DFT results

Within rVV10, Zn4MgS2Se3 in No. 160 (remark: doubtful: it includes the strain energy of another functional's geometry) is found to have an E_f of -0.89 eV atom⁻¹.

In the lab, CaO (Fm-3m) shows a bulk modulus of 111 GPa (lime, 298 K, isothermal). Within r²SCAN+rVV10, CaO is found to have a bulk modulus of 120 GPa.